Au5Sn (R32) / optB86b-vdW / calculated Eg 0.00 eV; vs experiment: band gap = 0 eV (a metal, no gap)